DFT results

| Formula | Space group | System | Method | Remark | Result |
|---|---|---|---|---|---|
| BaPt2B | Ima2 | - | DFT-r2SCAN | - | unscreened free-electron (Drude) plasma energy 3.17 eV; minimum unscreened plasma energy over polarizations 2.43 eV; lowest plasmon excitation energy 18.28 eV; negative of the ratio of the real to the imaginary part of the permittivity at 633 nm 0.11; solar absorptance of an opaque sample 51 %; visible light transmittance of a 10 nm film 38 % |
| ScCuBaS$_{3}$ | Cmcm | - | DFT-r2SCAN | - | C$_{11}$ 135 GPa; C$_{12}$ 41.5 GPa; C$_{13}$ 27.6 GPa; C$_{22}$ 103 GPa; C$_{23}$ 36.2 GPa; C$_{33}$ 139 GPa |
| Ni$_{3}$TeO$_{8}$ | P2 | - | r²SCAN+U | - | mean Ni on-site force constant 328 N/m; mean Te on-site force constant 608 N/m; mean O on-site force constant 219 N/m |
| CoSb2O6 | P42/mnm | (100) surface, ending in 3 O over CoSb2 | r²SCAN+U | - | surface energy γ 1.43 J/m² |
| ordered Mg$_{0.5}$Cd$_{0.5}$Se | Pc | - | r²SCAN+rVV10 | - | energy above the convex hull 67 meV/atom; atomisation energy per atom 3.17 eV/atom; density ρ 4.71 g/cc |
| Sn$_{4}$Ag$_{2}$La$_{3}$ | C2/m | - | DFT-r2SCAN | - | C$_{11}$ 94.9 GPa; C$_{12}$ 59.0 GPa; C$_{13}$ 33.3 GPa; C$_{22}$ 121 GPa; C$_{23}$ 33.0 GPa; C$_{33}$ 129 GPa |
| Mo$_{3}$Ge$_{0.5}$Ga$_{0.5}$ | Pm-3n | random substitutional alloy | DFT-r2SCAN | - | formation energy per atom -0.18 eV/atom |
| ordered Hf$_{0.5}$Zr$_{0.5}$O$_{2}$ | Pc | tantalum-gallium pair (Ta$_{Hf}$–Ga$_{Hf}$), modeled as an ordered alloy | DFT-r2SCAN | some electrons of Ga_Hf–Ta_Hf(-4) may be the host's own; the host may rearrange around Ga_Hf–Ta_Hf(-4) | metastable transition level (3-/4-) above E$_{v}$ 4.44 eV |